sillimanite (Al2SiO5) [No. 62]
functional: PBE+D4
unit cell volume (Z = 4): 335.4 Å³

Ge3 Se2 Sn2 Te3 [No. 8]
functional: PBEsol
unit cell volume: 529.4 Å³
number of formula units Z: 2
volume per atom: 26.47 Å³

MnCo5Ga6 [Immm]
functional: r2SCAN
unit cell volume: 289.2 Å³
number of formula units Z: 2

L12 ZrIr3 [No. 221]
functional: PBEsol
unit cell volume (Z = 1): 60.94 Å³
volume per atom: 15.24 Å³

RbVReO6 (rubidium vanadium rhenium oxide) [No. 46]
functional: PBE+U
unit cell volume (Z = 4): 564.1 Å³

Ag1 Al1 Li1 S4 Sc1 [No. 82]
functional: HSE06
unit cell volume (16 atoms): 352.8 Å³

Ir1 Se1 Te1 [No. 62]
functional: r2SCAN
unit cell volume: 543.4 Å³
number of formula units Z: 8

Al4 Ga1 In2 N8 Sc1 [No. 8]
functional: PBE
unit cell volume: 401.7 Å³
number of formula units Z: 2
volume per atom: 12.55 Å³

Ge1 Ni2 P1 Sr2 [No. 62]
functional: r2SCAN+rVV10
unit cell volume (Z = 4): 499.2 Å³

Mg-Ga-Al compound Mg4Ga3Al [No. 140]
functional: r2SCAN
unit cell volume: 603.2 Å³
number of formula units Z: 4

Pb3Hg2S5 (lead mercury sulfide) [No. 63]
functional: r2SCAN
unit cell volume (40 atoms): 1074 Å³

Zr-Nb-Ir compound Zr3Nb3Ir2 [No. 25]
functional: HSE06
unit cell volume: 144.8 Å³
number of atoms in the cell: 8
volume per atom: 18.10 Å³

Ba1 Ge1 Na2 S1 Se3 [No. 8]
functional: HSE06
unit cell volume: 437.8 Å³
number of formula units Z: 2
volume per atom: 27.36 Å³

Cd3HgTe4 (cadmium mercury telluride) [No. 160]
functional: AM05
unit cell volume (hexagonal axes): 822.7 Å³
number of formula units Z: 3

vacancy-ordered double perovskite rubidium chloroplatinate
functional: PBEsol
unit cell volume: 967.4 Å³
number of formula units Z: 4

F2 In1 O6 Se2 Tl1 [No. 6]
functional: PBEsol+D3(BJ)
unit cell volume (Z = 1): 181.1 Å³

WMoSe4 [P-6m2]
functional: rev-vdW-DF2
unit cell volume (6 atoms): 123.6 Å³

As4 Ga5 In2 P3 [No. 160]
functional: LC-ωPBE
unit cell volume (hexagonal axes, Z = 3): 927.9 Å³

HfZr3N2 [P-3m1]
functional: r2SCAN+rVV10
unit cell volume: 192.1 Å³
number of formula units Z: 2

magnesium tellurite (MgTeO3) [No. 148]
functional: HSE06+D3
unit cell volume (hexagonal axes, Z = 6): 424.5 Å³

gold diantimonide (AuSb2) [No. 225]
functional: CHGNet 0.3.0 (machine-learned potential)
unit cell volume: 317.3 Å³
number of formula units Z: 4

monoclinic tungsten diphosphide
functional: PBEsol
unit cell volume (12 atoms): 173.5 Å³

Sc3Ga [Pm-3m]
functional: PBEsol
unit cell volume (Z = 1): 80.70 Å³
volume per atom: 20.17 Å³

CrIr2O7 (chromium iridium oxide) [No. 36]
functional: r2SCAN+rVV10
unit cell volume (Z = 4): 428.8 Å³

KLiO2 [P4/nmm]
functional: r2SCAN
unit cell volume (8 atoms): 102.6 Å³

La1 O6 Ra2 Sb1 [No. 148]
functional: optB88-vdW
unit cell volume (hexagonal axes, 30 atoms): 505.6 Å³
volume per atom: 16.85 Å³

SnS [Ama2]
functional: r2SCAN+rVV10
unit cell volume: 195.3 Å³
number of formula units Z: 4

Sr-Ag-Ga compound SrAgGa3 [No. 42]
functional: PBEsol
unit cell volume (20 atoms): 416.6 Å³

ilmenite magnesium metastannate
functional: r2SCAN+rVV10
unit cell volume (hexagonal axes): 335.1 Å³
number of formula units Z: 6

magnesium orthogermanate (Mg2GeO4) [No. 122]
functional: SevenNet-l3i5 (machine-learned potential)
unit cell volume: 350.9 Å³
number of formula units Z: 4

ordered Rb0.75K0.25Na0.5Li0.5Te [No. 42]
functional: PBEsol
unit cell volume (48 atoms): 1614 Å³

OsPdBi [F-43m]
functional: HSE06
unit cell volume (Z = 4): 238.5 Å³